orthorhombic K2NaLiZn2Se4 (C222) / TASK / effective mass of electrons: 0.30 m_e